First-principles data

Crystal & Space group & System & Method & Remark & Result \\
\hline
Ag2SnTe2S & Cmc21 & (100) surface & HSE06, as a correction to r2SCAN+rVV10 & - & surface IP (HSE06) 5.21 eV; HSE06 electron affinity of the most stable surface 4.50 eV \\
(0001) BaMnTeO$_{6}$ surface & P312 & - & HSE06, as a correction to r2SCAN+U+rVV10 & about 2.7 eV more on a face of like energy & surface IP (HSE06) 4.97 eV; HSE06 electron affinity of the most stable surface 0.72 eV \\
(120) beta-sodium gallate surface & - & - & HSE06, as a correction to r2SCAN+rVV10 & - & surface IP (HSE06) 7.42 eV; surface HSE06 electron affinity 2.73 eV \\